Simulation summary

r2SCAN predicts that Ga₅MnSc (No. 123) has an average QTAIM atomic volume of Sc of 11.3 Å³, an average QTAIM atomic volume of Mn of 12.8 Å³ and an average QTAIM atomic volume of Ga of 18.7 Å³.

r²SCAN+rVV10 gives thallous oxide (No. 166) a C11 of 61.4 GPa, a C12 of 27.6 GPa, a C13 of 16.5 GPa, a C33 of 34.0 GPa, a C44 of 11.6 GPa and a C14 of 3.0 GPa.

r²SCAN+rVV10 predicts that PaPm₂Rb₂Se₆ (No. 12) has a VB1–VB2 splitting in the spin channel of the VBM of 1.79 eV and a splitting between the highest spin-up and highest spin-down valence states of 1.76 eV.

SCAN gives BaCu2Ga (R-3m) an E_form of -0.29 eV per atom.